Computed values

According to SevenNet-0 (machine-learned potential), orthorhombic V3Mn6AlGa2 (Immm) has a unit-cell volume (Z = 2) of 295.5 Å³ and a volume per atom of 12.31 Å³.

According to AM05, hexagonal MgCd2Te3 (P6_3mc) has a unit-cell volume (12 atoms) of 419.4 Å³.